Simulation summary

r²SCAN gives rhombohedral Ti₂W₂AlC₃ in R3̄m, rhombohedral a net moment of 0.00 μB per formula unit. r²SCAN predicts that trigonal KFe₁₂Sb₆ in P3̄1m, trigonal has a net moment of 30.73 μB per formula unit. r2SCAN+D4 gives trigonal AgRh(CO₃)₂ in P3̄1c, trigonal a net moment of 0.00 μB per formula unit. r²SCAN gives YCu3Ga2 in Cmmm a net moment of 0.00 μB per formula unit.